Computed values

compound & space group & functional & result \\
\hline
GeS$_{2}$Se$_{2}$W & P$\bar{3}$m1 & r²SCAN+rVV10 & cell volume 121.2 Å³; number of atoms in the cell 6; volume per atom 20.19 Å³ \\
AlO$_{2}$SSb & P4mm & BLYP & cell volume (Z = 1) 78.43 Å³; volume per atom 15.69 Å³ \\